DFT results

Calculations on ramsdellite titanium dioxide with GFN1-xTB (tight binding) yield a unit-cell volume (12 atoms) of 118.1 Å³.
Calculations on thallium hexachlorostannate [Fm-3m, cubic] with MS2 yield a unit-cell volume (Z = 4) of 1000 Å³.
Calculations on half-Heusler LuPdSb [F-43m, cubic] with LDA yield a unit-cell volume (Z = 4) of 258.1 Å³.
With rev-vdW-DF2, we obtain for CdI2-type iron(II) bromide a unit-cell volume of 72.64 Å³, a number of atoms in the cell of 3 and a volume per atom of 24.21 Å³.
With SevenNet-0 (machine-learned potential), we obtain for Li₂CuAuO₂ [Fmmm, orthorhombic] a unit-cell volume (48 atoms) of 601.6 Å³.
With vdW-DF2, we obtain for Ga₃Al₅N₇As [P3m1, trigonal] a unit-cell volume (Z = 1) of 216.2 Å³.
With PBEsol, we obtain for Na₃AsSe₄ [I-43m, cubic] a unit-cell volume of 387.4 Å³ and a number of formula units Z of 2.
Calculations on Sr₂CdO₃ [P-3m1, trigonal] with r2SCAN yield a unit-cell volume of 93.48 Å³ and a number of atoms in the cell of 6.